Na<sub>3</sub>CaTi<sub>4</sub>Si<sub>8</sub>O<sub>24</sub> (P2, no. 3), (0 1 1) face by r²SCAN → surface energy σ 1.22 J/m²
VSe2I2 (C2/m), (20-1) surface by r²SCAN+D4 (remark: perhaps lowered by a distortion) → surface energy σ 0.21 J/m²
rocksalt ScP (Fm-3m, no. 225), (1 1 1) face, top layer a half layer of Sc, then P by r²SCAN → surface energy σ 2.12 J/m²
Np<sub>2</sub>Co<sub>2</sub>In (P4/mbm, no. 127), (1 0 0) face, top layer Np, then Co by r²SCAN → surface energy σ 1.31 J/m²
Y<sub>3</sub>GaO (Cmcm, no. 63), (1 3 0) face, top layer Ga, then Y by r²SCAN → surface energy σ 1.09 J/m²
HfAgZn (I4mm, no. 107), (1 0 0) face, 7.6 Å film by r²SCAN → surface energy σ 1.73 J/m²
TiAsTe (Immm), (001) surface, ending in Te over Ti by r²SCAN → surface energy σ 0.96 J/m²
pyrite PtP<sub>2</sub>, (1 1 0) face by r²SCAN+rVV10 → surface energy σ 2.26 J/m²